Calculated properties

We ran r²SCAN + spin-orbit coupling on electrons as charge carriers in Ge3SiO8 [P3221] and found that its Seebeck coefficient at 300 K and a carrier concentration of 1e+18 cm⁻³ is -395 μV K⁻¹, its Seebeck coefficient at 300 K and a carrier concentration of 1e+19 cm⁻³ is -205 μV K⁻¹ and its Seebeck coefficient at 300 K and a carrier concentration of 1e+20 cm⁻³ is -64 μV K⁻¹.
We ran HSE06 + spin-orbit coupling on electrons as charge carriers in KMgH9C2O10 [P-1] and found that its Seebeck coefficient at 300 K and a carrier concentration of 1e+18 cm⁻³ is -425 μV K⁻¹, its Seebeck coefficient at 300 K and a carrier concentration of 1e+19 cm⁻³ is -233 μV K⁻¹ and its Seebeck coefficient at 300 K and a carrier concentration of 1e+20 cm⁻³ is -79 μV K⁻¹.
We ran r²SCAN + spin-orbit coupling on holes in Rb2SeCl6 [Fm-3m] and found that its Seebeck coefficient at 300 K and a carrier concentration of 1e+18 cm⁻³ is 728 μV K⁻¹, its Seebeck coefficient at 300 K and a carrier concentration of 1e+19 cm⁻³ is 529 μV K⁻¹, its Seebeck coefficient at 300 K and a carrier concentration of 1e+20 cm⁻³ is 330 μV K⁻¹ and its Seebeck coefficient at 300 K and a carrier concentration of 1e+21 cm⁻³ is 127 μV K⁻¹.
We ran HSE06 + spin-orbit coupling on electrons as charge carriers in double perovskite AlSr2SbO6 and found that its Seebeck coefficient at 300 K and a carrier concentration of 1e+18 cm⁻³ is -347 μV K⁻¹, its Seebeck coefficient at 300 K and a carrier concentration of 1e+19 cm⁻³ is -163 μV K⁻¹ and its Seebeck coefficient at 300 K and a carrier concentration of 1e+20 cm⁻³ is -46 μV K⁻¹.
We ran HSE06 + spin-orbit coupling on electrons as charge carriers in BiY3O7 [P-1] and found that its Seebeck coefficient at 300 K and a carrier concentration of 1e+18 cm⁻³ is -457 μV K⁻¹, its Seebeck coefficient at 300 K and a carrier concentration of 1e+19 cm⁻³ is -263 μV K⁻¹, its Seebeck coefficient at 300 K and a carrier concentration of 1e+20 cm⁻³ is -101 μV K⁻¹ and its Seebeck coefficient at 300 K and a carrier concentration of 1e+21 cm⁻³ is -24 μV K⁻¹.
We ran r²SCAN + spin-orbit coupling on hole carriers in ZnC8O4F4·4H2O [P-1] (remark: The holes are so heavy that they may hop rather than move in bands, which the calculation assumes) and found that its Seebeck coefficient at 300 K and a carrier concentration of 1e+18 cm⁻³ is 746 μV K⁻¹, its Seebeck coefficient at 300 K and a carrier concentration of 1e+19 cm⁻³ is 547 μV K⁻¹, its Seebeck coefficient at 300 K and a carrier concentration of 1e+20 cm⁻³ is 348 μV K⁻¹ and its Seebeck coefficient at 300 K and a carrier concentration of 1e+21 cm⁻³ is 145 μV K⁻¹.
We ran HSE06 + spin-orbit coupling on electrons as charge carriers in brenkite (Ca2CO3F2) and found that its Seebeck coefficient at 300 K and a carrier concentration of 1e+18 cm⁻³ is -726 μV K⁻¹, its Seebeck coefficient at 300 K and a carrier concentration of 1e+19 cm⁻³ is -528 μV K⁻¹, its Seebeck coefficient at 300 K and a carrier concentration of 1e+20 cm⁻³ is -330 μV K⁻¹ and its Seebeck coefficient at 300 K and a carrier concentration of 1e+21 cm⁻³ is -140 μV K⁻¹.
We ran HSE06 + spin-orbit coupling on hole carriers in YTeO6N [Cmce] and found that its Seebeck coefficient at 300 K and a carrier concentration of 1e+18 cm⁻³ is 624 μV K⁻¹, its Seebeck coefficient at 300 K and a carrier concentration of 1e+19 cm⁻³ is 426 μV K⁻¹ and its Seebeck coefficient at 300 K and a carrier concentration of 1e+20 cm⁻³ is 235 μV K⁻¹.
We ran HSE06 + spin-orbit coupling on electrons in CsAlO2 [Fd-3m] and found that its Seebeck coefficient at 300 K and a carrier concentration of 1e+18 cm⁻³ is -357 μV K⁻¹, its Seebeck coefficient at 300 K and a carrier concentration of 1e+19 cm⁻³ is -171 μV K⁻¹ and its Seebeck coefficient at 300 K and a carrier concentration of 1e+20 cm⁻³ is -48 μV K⁻¹.
We ran r²SCAN + spin-orbit coupling on electrons as charge carriers in SnGe3S4 [Pm] (remark: The undoped crystal's own electrons and holes change the coefficient by 10 μV/K or more up to 10¹⁸ per cm³ at 900 K, and the second set's often at heavier doping and lower temperature too. Those values hang on the gap, and on giving electrons and holes the same relaxation time. r2SCAN usually makes a gap too narrow. HSE06 gives these bands a gap of 1.45 eV) and found that its Seebeck coefficient at 300 K and a carrier concentration of 1e+18 cm⁻³ is -530 μV K⁻¹, its Seebeck coefficient at 300 K and a carrier concentration of 1e+19 cm⁻³ is -334 μV K⁻¹, its Seebeck coefficient at 300 K and a carrier concentration of 1e+20 cm⁻³ is -154 μV K⁻¹ and its Seebeck coefficient at 300 K and a carrier concentration of 1e+21 cm⁻³ is -46 μV K⁻¹.
When electrons in Ba(AsF6)2 [P1] is calculated with HSE06 + spin-orbit coupling, the Seebeck coefficient at 300 K and a carrier concentration of 1e+18 cm⁻³ is -477 μV K⁻¹, the Seebeck coefficient at 300 K and a carrier concentration of 1e+19 cm⁻³ is -282 μV K⁻¹, the Seebeck coefficient at 300 K and a carrier concentration of 1e+20 cm⁻³ is -112 μV K⁻¹ and the Seebeck coefficient at 300 K and a carrier concentration of 1e+21 cm⁻³ is -22 μV K⁻¹.
We ran r²SCAN + spin-orbit coupling on holes in Sr6GeO8 [Fm-3m] and found that its Seebeck coefficient at 300 K and a carrier concentration of 1e+18 cm⁻³ is 719 μV K⁻¹, its Seebeck coefficient at 300 K and a carrier concentration of 1e+19 cm⁻³ is 521 μV K⁻¹, its Seebeck coefficient at 300 K and a carrier concentration of 1e+20 cm⁻³ is 322 μV K⁻¹ and its Seebeck coefficient at 300 K and a carrier concentration of 1e+21 cm⁻³ is 128 μV K⁻¹.
We ran HSE06 + spin-orbit coupling on electrons as charge carriers in MgAg2GeTe4 [I-42m] and found that its Seebeck coefficient at 300 K and a carrier concentration of 1e+18 cm⁻³ is -248 μV K⁻¹, its Seebeck coefficient at 300 K and a carrier concentration of 1e+19 cm⁻³ is -135 μV K⁻¹, its Seebeck coefficient at 300 K and a carrier concentration of 1e+20 cm⁻³ is -78 μV K⁻¹ and its Seebeck coefficient at 300 K and a carrier concentration of 1e+21 cm⁻³ is -28 μV K⁻¹.
When electrons in AlSiP [R3m] is calculated with HSE06 + spin-orbit coupling, the Seebeck coefficient at 300 K and a carrier concentration of 1e+18 cm⁻³ is -552 μV K⁻¹, the Seebeck coefficient at 300 K and a carrier concentration of 1e+19 cm⁻³ is -356 μV K⁻¹, the Seebeck coefficient at 300 K and a carrier concentration of 1e+20 cm⁻³ is -173 μV K⁻¹ and the Seebeck coefficient at 300 K and a carrier concentration of 1e+21 cm⁻³ is -44 μV K⁻¹.
We ran HSE06 + spin-orbit coupling on hole carriers in Zn2HgMgSe4 [I-42m] and found that its Seebeck coefficient at 300 K and a carrier concentration of 1e+18 cm⁻³ is 485 μV K⁻¹, its Seebeck coefficient at 300 K and a carrier concentration of 1e+19 cm⁻³ is 298 μV K⁻¹, its Seebeck coefficient at 300 K and a carrier concentration of 1e+20 cm⁻³ is 148 μV K⁻¹ and its Seebeck coefficient at 300 K and a carrier concentration of 1e+21 cm⁻³ is 51 μV K⁻¹.
When hole carriers in ZrTl2S3 [P21/m] is calculated with r²SCAN + spin-orbit coupling (remark: The undoped crystal's own electrons and holes change the coefficient by 10 μV/K or more up to 10¹⁸ per cm³ at 900 K, and the second set's often at heavier doping and lower temperature too. Those values hang on the gap, and on giving electrons and holes the same relaxation time. r2SCAN usually makes a gap too narrow. HSE06 gives these bands a gap of 1.31 eV), the Seebeck coefficient at 300 K and a carrier concentration of 1e+18 cm⁻³ is 423 μV K⁻¹, the Seebeck coefficient at 300 K and a carrier concentration of 1e+19 cm⁻³ is 231 μV K⁻¹, the Seebeck coefficient at 300 K and a carrier concentration of 1e+20 cm⁻³ is 76 μV K⁻¹ and the Seebeck coefficient at 300 K and a carrier concentration of 1e+21 cm⁻³ is 19 μV K⁻¹.